Simulation summary

Calculations on the TiP2S6(110) surface [No. 43] (top layer P, then half a plane of S, 3 S and P) with DFT (r2SCAN) yield an energy separation of unfilled surface states below the conduction-band bottom of 0.35 eV and a half the trace of the surface stress tensor (tensile positive) of 0.1 N/m.
With r2SCAN with HSE06 band edges, we obtain for Zr on GaP(001) (remark: this method failed a lab check: a barrier's change between two contacts on one III–V crystal; this method failed a lab check: a barrier's change between two nitrides or other such compounds on Si or Ge) an n-type Schottky barrier of 0.87 eV and a p-type Schottky barrier of 1.37 eV.
Calculations on a neutral Ni vacancy defect (next to 1 Hf, 12 Ni and 1 P) in HfNi11P [No. 12] (26-atom cell, from the pure elements) with hybrid DFT (HSE06) (remark: doubtful: it includes the strain energy of another functional's geometry) yield an E_f of 0.9 eV.
With DFT (r2SCAN), we obtain for Sr2ZrNbO6 [No. 225] a shear modulus μ of 88.3 GPa, a Young's modulus of elasticity of 227 GPa, a transverse contraction ratio of 0.29, a density ρ of 5.52 g/cm³, a K of 177 GPa and an A_U of 0.67.
Calculations on Cs3Eu2Cl9 [No. 164] with r2SCAN+rVV10 yield a hole effective mass m_h* in the (001) plane of 2.1 m_e and a hole mass parallel to the c-axis of 14 m_e.
With DFT (r2SCAN), we obtain for SrAlGeH [No. 156] (+2% biaxial strain in the (10-10) plane, other dimensions held) a CBM effective mass of 0.26 m_e.
Calculations on Sn replacing In in In(SeO3)(OH) [No. 2] (site 2i at 0.31 0.69 0.49, in the growth that favours it most) with r2SCAN with HSE06 band edges (remark: further charges may be stable) yield an energy of defect formation with the Fermi level at the gap centre of 0.59 eV.
With rVV10, we obtain for ordered SnS1.25Se0.25Te0.5 [No. 6] a DOS within ~0.4 eV of E_F of 0.315 states/eV per atom.
With r2SCAN with HSE06 band edges, we obtain for a largely disordered BaMo gate on amorphous Al2O3 (remark: a learned potential made the glass; doubtful) a p-type Schottky barrier of 5.275 eV.
With SCAN+rVV10, we obtain for Sn3Ge3Se5Te [No. 156] a volume per atom of 26 Å^3/atom.
With r2SCAN with dielectric-dependent hybrid r2SCAN band edges, we obtain for the amorphous Al2O3/InAlAs2 (001) heterojunction (remark: a learned potential made the glass; this method failed its lab check) a valence band offset E_v(InAlAs2) − E_v(Al2O3) of 4.35 eV and an E_c(Al2O3) − E_v(InAlAs2) of 3.01 eV.
With DFT (r2SCAN), we obtain for SrSc4Si5O17 [No. 11] a shear modulus μ of 67.7 GPa, a Young's modulus of elasticity of 174 GPa, a transverse contraction ratio of 0.29, a density ρ of 3.53 g/cm³, a K of 135 GPa and an A_U of 0.42.
With r2SCAN+U, we obtain for Mn7(PO4)6 [No. 2] a shear modulus μ of 34 GPa and a Young's modulus of elasticity of 88 GPa.
With r2SCAN+rVV10, we obtain for Cs2OsCl2F4 [Fmmm] an E_f of -2.2 eV/atom.
Calculations on Sr2NpTiO6 [No. 12] with r2SCAN+U yield a mean atoms-in-molecules (AIM) charge on Sr of 1.62 e, a mean atoms-in-molecules (AIM) charge on Np of 2.44 e, a mean atoms-in-molecules (AIM) charge on Ti of 2.39 e and a mean atoms-in-molecules (AIM) charge on O of -1.34 e.
With PBEsol with spin–orbit coupling, we obtain for Nb2W3Mo2 [No. 166] a phonon energy at which the cumulative resistivity at 77 K reaches 50% of its total of 20 meV.
Calculations on Re replacing Mn in Ti2MnIr2CoAl2 [No. 115] (1 in 4) with DFT (r2SCAN) (remark: doubtful) yield a DOS within ~0.4 eV of E_F of 0.352 states/eV per atom, a spin polarization around the Fermi energy of 5.98 %, a total spin magnetic moment of the cell of 4.738 μB and a maximum site-projected spin moment of 1.355 μB.
With DFT (r2SCAN), we obtain for perovskite LaZrO2N a Pugh ratio (K/G) of 1.94, a v_l of 6.86 km/s, a transverse sound velocity of 3.79 km/s, an average elastic wave velocity v_m of 4.23 km/s, a Debye characteristic temperature of 521 K and a κ_ph,min of 1.4 W m⁻¹ K⁻¹.
With hybrid DFT (HSE06), we obtain for the Ca4Nb2O9(10-1) surface [No. 14] (top layer O, then CaO2, from the bulk band edges) a surface ionization energy of 7.8 eV.
With DFT (r2SCAN), we obtain for La2PdGe3 [No. 44] a Fermi-level DOS projected onto La 5d orbitals (per eV per La atom) of 0.59, a Fermi-level DOS projected onto La 4f orbitals (per eV per La atom) of 0.064, a Fermi-level DOS projected onto Pd 4d orbitals (per eV per Pd atom) of 0.15, a Fermi-level DOS projected onto Ge 4s orbitals (per eV per Ge atom) of 0.030 and a Fermi-level DOS projected onto Ge 4p orbitals (per eV per Ge atom) of 0.16.
Calculations on vacancy-ordered double perovskite Rb2HfCl6 [No. 225] with r2SCAN+rVV10 yield a density ρ of 3.70 g/cm³, a ΔE vs. competing phases of -109 meV per atom and an E_coh per atom of 4.15 eV/atom.
With DFT (r2SCAN), we obtain for RbBF4 [No. 62] a m_h* (∥ b) of 50 m_e.
Calculations on the R-3m MoB2 (10-14)/R-3m KLaO2 (10-14) interface with r2SCAN+rVV10 yield a minimum interfacial distance of 1.98 Å and an interface dipole (ID) of 3.39 eV.
With DFT (r2SCAN), we obtain for ordered Hf0.25Zr0.75 [No. 191] a B_0 of 102 GPa.